Simulation summary

1. rhombohedral Al$_{2}$NP [R3m]: PET-OMat-S+D3(BJ) (machine-learned potential) conventional cell volume (hexagonal axes, Z = 3) 177.4 Å³
2. orthorhombic InNa$_{4}$I$_{5}$ [Immm]: DFT-r2SCAN conventional cell volume (Z = 2) 716.0 Å³
3. tetragonal CdPbS$_{2}$ [I4/mcm]: DFT-r2SCAN conventional cell volume (Z = 4) 364.4 Å³, volume per atom 22.77 Å³
4. orthorhombic HfCaSe$_{3}$ [Amm2]: DFT-PBEsol conventional cell volume 277.8 Å³, number of atoms in the cell 10
5. rhombohedral NbTaNa$_{2}$O$_{6}$ [R3]: DFT-PBEsol conventional cell volume (hexagonal axes) 356.9 Å³, number of formula units Z 3, volume per atom 11.90 Å³
6. rhombohedral Ga$_{4}$Ca$_{2}$SO$_{7}$ [R3m]: DFT-PBEsol conventional cell volume (hexagonal axes, 42 atoms) 520.6 Å³
7. trigonal AlGaAsSb [P3m1]: HISS conventional cell volume 306.2 Å³, number of formula units Z 3
8. monoclinic Ti$_{22}$N$_{29}$ [C2/m]: DFT-r2SCAN conventional cell volume (102 atoms) 1052 Å³, volume per atom 10.31 Å³
9. Ti3Ru2NiGa2Al [Amm2]: SevenNet-0 (machine-learned potential) conventional cell volume (18 atoms) 266.7 Å³
10. Ti4Ag3Au5 [Imm2]: DFT-r2SCAN conventional cell volume 414.2 Å³, number of formula units Z 2
11. rhombohedral InRbO$_{2}$ [R3m]: DFT-PBEsol conventional cell volume (hexagonal axes, Z = 3) 184.2 Å³
12. cubic PtNiMnSc [F$\bar{4}$3m]: DFT-PBEsol conventional cell volume 236.4 Å³, number of formula units Z 4
13. rhombohedral HfAl$_{2}$BaO$_{6}$ [R32]: DFT-PBEsol conventional cell volume (hexagonal axes, 30 atoms) 323.6 Å³
14. hexagonal SnInTi$_{4}$C$_{2}$ [P$\bar{6}$m2]: PET-MAD-S 1.6 (machine-learned potential) conventional cell volume 119.9 Å³, number of atoms in the cell 8
15. hexagonal Pb$_{2}$AgRhTh$_{2}$ [P6$_{3}$mc]: DFT-r2SCAN conventional cell volume 319.6 Å³, number of atoms in the cell 12
16. orthorhombic W$_{10}$Mg$_{6}$Li$_{3}$NaN$_{20}$ [Pmm2]: DFT-r2SCAN conventional cell volume (40 atoms) 392.4 Å³, volume per atom 9.810 Å³
17. tetragonal NbTaSrLi$_{2}$O$_{7}$ [P4/mmm]: MACE-MPA-0 (machine-learned potential) conventional cell volume (24 atoms) 297.8 Å³
18. tetragonal PdNb$_{5}$Ta$_{4}$ [P4/mmm]: DFT-r2SCAN conventional cell volume 177.4 Å³, number of formula units Z 1
19. orthorhombic Mo$_{5}$AlTi [Fmm2]: HSE12 conventional cell volume 429.8 Å³, number of atoms in the cell 28
20. orthorhombic Al$_{2}$Se$_{3}$ [Pna2$_{1}$]: DFT-PBEsol conventional cell volume 859.1 Å³, number of formula units Z 8, volume per atom 21.48 Å³
21. rhombohedral TiGaInScO$_{6}$ [R3]: PET-OMat-S (machine-learned potential) conventional cell volume (hexagonal axes, 30 atoms) 349.4 Å³
22. monoclinic Ba$_{2}$CN$_{2}$Cl$_{2}$ [C2/m]: DFT-PBEsol conventional cell volume (Z = 2) 335.6 Å³, volume per atom 23.97 Å³
23. In2S2Se [C2/c]: DFT-HSE06 conventional cell volume 465.0 Å³, number of formula units Z 4, volume per atom 23.25 Å³
24. tetragonal Cu$_{2}$LuSi$_{2}$ [I4/mmm]: SevenNet-l3i5 (machine-learned potential) conventional cell volume 153.2 Å³, number of atoms in the cell 10